compound, space group, system, theory, remark, result
BaCuSb, P63/mmc, electrons, HSE06 + spin-orbit coupling, -, (S²σ/τ)_max at T = 300 K 12 ×10¹⁰ W/(m K² s); (S²σ/τ)_max at T = 600 K 38 ×10¹⁰ W/(m K² s); (S²σ/τ)_max at T = 900 K 66 ×10¹⁰ W/(m K² s)
monoclinic WSn2O5, No. 14, valence-band holes, HSE06, -, (S²σ/τ)_max at T = 300 K 11 ×10¹⁰ W/(m K² s); (S²σ/τ)_max at T = 600 K 15 ×10¹⁰ W/(m K² s); (S²σ/τ)_max at T = 900 K 17 ×10¹⁰ W/(m K² s)
tetragonal CuYOSe, No. 129, electrons in the conduction band, HSE06 + spin-orbit coupling, -, "max. power factor/τ (Seebeck magnitude ≥ 100 μV/K, T = 600 K) 5.9 ×10¹⁰ W/(m K² s)"
monoclinic ZrF4 (zirconium(IV) fluoride), No. 14, electrons in the conduction band, HSE06 + spin-orbit coupling, -, (S²σ/τ)_max at T = 300 K 7.0 ×10¹⁰ W/(m K² s); (S²σ/τ)_max at T = 600 K 17 ×10¹⁰ W/(m K² s); (S²σ/τ)_max at T = 900 K 23 ×10¹⁰ W/(m K² s)
orthorhombic Cu2SO4 (dicopper sulfate), No. 70, valence-band holes, HSE06 + spin-orbit coupling, -, (S²σ/τ)_max at T = 300 K 19 ×10¹⁰ W/(m K² s); (S²σ/τ)_max at T = 600 K 32 ×10¹⁰ W/(m K² s); (S²σ/τ)_max at T = 900 K 37 ×10¹⁰ W/(m K² s)
orthorhombic PdBaAs2, No. 63, electrons in the conduction band, r2SCAN + spin-orbit coupling, "The undoped crystal's own electrons and holes change the coefficient by 10 μV/K or more up to 10²¹ per cm³ at 300 K, up to 10²¹ at 600 K and up to 10²¹ at 900 K, and the second set's often at heavier doping and lower temperature too. Those values, of which some even have their sign reversed, hang on the overlap, and on giving electrons and holes the same relaxation time. r2SCAN can close a real gap", (S²σ/τ)_max at T = 900 K 2.6 ×10¹⁰ W/(m K² s)
ZnC4N6, Pnma, electrons, HSE06 + spin-orbit coupling, -, (S²σ/τ)_max at T = 300 K 12 ×10¹⁰ W/(m K² s); (S²σ/τ)_max at T = 600 K 21 ×10¹⁰ W/(m K² s); (S²σ/τ)_max at T = 900 K 27 ×10¹⁰ W/(m K² s)
orthorhombic La3SbO7, No. 63, electrons in the conduction band, HSE06 + spin-orbit coupling, -, (S²σ/τ)_max at T = 300 K 3.1 ×10¹⁰ W/(m K² s); (S²σ/τ)_max at T = 600 K 8.4 ×10¹⁰ W/(m K² s); (S²σ/τ)_max at T = 900 K 15 ×10¹⁰ W/(m K² s)